With r²SCAN+rVV10, we obtain for a neutral S monovacancy (V_S) in Bi3ScS6 in #148 (Wyckoff site 18f, x = 0.03, y = 0.19, z = 0.88, S-rich chemical potential) an E_f of 2.29 eV.
Calculations on neutral As on the Zr site (As_Zr) (14-fold site) in Zr6RhAs2 in #157 (relative to the pure elements, supercell of 27 atoms) with hybrid DFT (HSE06) (remark: doubtful: it includes the strain energy of another functional's geometry) yield an E_f of 0.17 eV.
With MS1, we obtain for neutral Si on the Ge site (Si_Ge) (site 8 of 9) in SnGe9Si2 in #8 (relative to the pure elements, supercell of 36 atoms) (remark: doubtful: it includes the strain energy of another functional's geometry) an E_f of 0.09 eV.
With hybrid DFT (HSE06), we obtain for a neutral Te vacancy (site 1 of 5) in La4BiTe7 in P-4m2 (24-atom cell, from the pure elements) (remark: doubtful: it includes the strain energy of another functional's geometry) an E_f of 2.15 eV.
With hybrid DFT (HSE06), we obtain for neutral Re on the W site (Re_W) in W2MoReS8 in #44 (relative to the pure elements, supercell of 24 atoms) (remark: doubtful: it includes the strain energy of another functional's geometry) an E_f of 1.72 eV.
Calculations on a neutral Y monovacancy (V_Y) (next to 4 Ca and 8 Y) in CaMgY2 in #99 (relative to the pure elements, supercell of 32 atoms) with DFT (r2SCAN) yield an E_f of 1.89 eV.
With DFT-PBEsol, we obtain for a neutral Y monovacancy (V_Y) in Y2Pt3CuGe4 in #115 (relative to the pure elements, supercell of 30 atoms) an E_f of 4.37 eV.
With hybrid DFT (HSE06), we obtain for a neutral Sc vacancy (site 2 of 4) in YSc4AlN6 in Pm (24-atom cell, from the pure elements) (remark: doubtful: it includes the strain energy of another functional's geometry) an E_f of 10.95 eV.
With MS-B86bl, we obtain for a neutral Zr monovacancy (V_Zr) (site 3 of 6) in Zr2CN in #156 (relative to the pure elements, supercell of 36 atoms) (remark: doubtful: it includes the strain energy of another functional's geometry) an E_f of 5.89 eV.
Calculations on a neutral P monovacancy (V_P) (site 1 of 2) in In2NP in #156 (relative to the pure elements, supercell of 32 atoms) with hybrid DFT (HSE06) (remark: doubtful: it includes the strain energy of another functional's geometry) yield an E_f of 1.23 eV.
Calculations on neutral Cd on the Zn site (Cd_Zn) in Rb2CdZn2S4 in #12 (relative to the pure elements, supercell of 36 atoms) with DFT-PBEsol yield an E_f of 0.45 eV.
With DFT (r2SCAN), we obtain for a neutral Ni monovacancy (V_Ni) in Ni2HfSb in #194 (in the nickel-rich limit) an E_f of 0.69 eV.
Calculations on a neutral Al monovacancy (V_Al) in hexagonal YPdAl (in the aluminum-rich limit) with DFT (r2SCAN) yield an E_f of 1.99 eV.
With r²SCAN+U, we obtain for a neutral O monovacancy (V_O) in K2MnAlO4 in #82 (in the oxygen-rich limit) an E_f of 4.92 eV.
Calculations on a neutral Zn vacancy (site 1 of 3) in PtZn3 in C2/m (32-atom cell, Pt-rich) with DFT-PBEsol yield an E_f of 0.31 eV.
With hybrid DFT (HSE06), we obtain for a neutral Si-on-Ge antisite (next to 1 Ge, 1 Si and 2 Sn) in Sn5Ge2Si9 in P1 (32-atom cell, from the pure elements) (remark: doubtful: it includes the strain energy of another functional's geometry) an E_f of 0.05 eV.
Calculations on a neutral Cu monovacancy (V_Cu) in Cu2TiTe3 in #12 (Cu-rich chemical potentials, position 4i, (x, y, z) = (0.29, 0, 0.57)) with DFT (r2SCAN) yield an E_f of 0.24 eV.
Calculations on a neutral F monovacancy (V_F) in AlSeO4F in #2 (relative to the pure elements, supercell of 28 atoms) with hybrid DFT (HSE06) (remark: doubtful: the cell, or its vacuum, may be too small for this result) yield an E_f of 5.78 eV.
Calculations on a neutral Mg monovacancy (V_Mg) in Sc9Mg3O2 in #164 (2d (1/3, 2/3, z) with z = 0.66, Mg-rich chemical potentials) with DFT (r2SCAN) yield an E_f of 2.70 eV.
Calculations on neutral interstitial Sr (Sr_i) in SrPd2In in #166 (relative to the pure elements, supercell of 32 atoms) with hybrid DFT (HSE06) (remark: doubtful: it includes the strain energy of another functional's geometry) yield an E_f of 1.53 eV.